Q: What does DFT-r2SCAN give for AlW4 in I4/m?
A: The cell volume V is 156.5 Å³ and the number of atoms in the cell is 10.

Q: What does mBEEF give for VNb4N5 in P-6m2?
A: The conventional cell volume (Z = 1) is 102.9 Å³ and the volume per atom is 10.29 Å³.

Q: What does EAM (force field) give for PdNi2 in Immm?
A: The cell volume V is 74.47 Å³ and the number of formula units Z is 2.

Task: estimate the MACE-MPA-0 (machine-learned potential) result for Co4PdAl5 in P4/mmm.
Answer: cell volume 121.3 Å³, number of formula units Z 1 and volume per atom 12.13 Å³

Q: What does DFT-r2SCAN give for KRbCu2ZrTe4 in P2?
A: The conventional cell volume is 283.8 Å³, the number of formula units Z is 1 and the volume per atom is 31.53 Å³.

Q: What does PET-MAD-S 1.6 (machine-learned potential) give for ZrCu2Zn in Fm-3m?
A: The unit cell volume is 233.6 Å³ and the number of formula units Z is 4.

Q: What does optPBE-vdW give for Ti6Co4CuAg in I4/mmm?
A: The cell volume V (24 atoms) is 341.4 Å³ and the volume per atom is 14.23 Å³.

Q: What does PET-OMAD-S (machine-learned potential) give for Pb3SeTe2 in P-3m1?
A: The volume of the unit cell is 190.4 Å³, the number of formula units Z is 1 and the volume per atom is 31.73 Å³.

Q: What does DFT-r2SCAN give for Mn2Ga5 in P4/mbm?
A: The volume of the conventional unit cell (14 atoms) is 207.9 Å³ and the volume per atom is 14.85 Å³.

Task: estimate the DFT-HSE06 result for Pb2BeF6 in C2/c.
Answer: conventional cell volume (Z = 4) 528.1 Å³ and volume per atom 14.67 Å³

Task: estimate the optB86b-vdW result for Ca2PSb2 in Immm.
Answer: unit-cell volume 258.0 Å³ and number of formula units Z 2

Task: estimate the vdW-DF-cx result for PtAsTe in Pmn21.
Answer: unit cell volume (Z = 2) 135.0 Å³

Q: What does HSEsol give for NiAl in P213?
A: The unit cell volume (Z = 4) is 93.77 Å³.

Task: estimate the DFT-PBEsol result for Mn2CrCo6Ge3 in C2/m.
Answer: unit-cell volume 275.3 Å³ and number of formula units Z 2

Task: estimate the r2SCAN+rVV10 result for r-BN in R3m.
Answer: unit cell volume (hexagonal axes, 6 atoms) 52.86 Å³

Task: estimate the DFT-PBEsol result for Cu4MgZnGe2O8 in P2/m.
Answer: conventional cell volume 175.2 Å³ and number of atoms in the cell 16

Task: estimate the MACE-MPA-0 (machine-learned potential) result for ZnBi2O4 in C2/m.
Answer: unit cell volume (Z = 2) 233.7 Å³ and volume per atom 16.69 Å³

Task: estimate the DFT-PBEsol result for CoPdPt2Cu10 in Pm.
Answer: cell volume 171.5 Å³ and number of atoms in the cell 14

Q: What does DFT-r2SCAN give for CaRh6As4 in P-6m2?
A: The volume of the conventional unit cell (Z = 1) is 170.7 Å³.

Task: estimate the DFT-HSE06 result for MgZrO3 in R3c.
Answer: cell volume V (hexagonal axes) 343.5 Å³, number of formula units Z 6 and volume per atom 11.45 Å³

Q: What does GAM give for CaAuGe in P63/mmc (remark: doubtful: it relaxed to a cell whose proportions differ from the given one's by over 8%)?
A: The unit-cell volume (Z = 2) is 138.3 Å³.

Task: estimate the DFT-r2SCAN result for Sc5Rh4Pd in P4/mmm.
Answer: unit-cell volume 168.0 Å³, number of formula units Z 1 and volume per atom 16.80 Å³

Q: What does DFT-r2SCAN give for CsK3Li2Sb2 in Pm?
A: The unit cell volume is 301.5 Å³ and the number of formula units Z is 1.

Q: What does DFT-r2SCAN give for LiUVO6 in P21/c?
A: The unit-cell volume is 499.7 Å³ and the number of atoms in the cell is 36.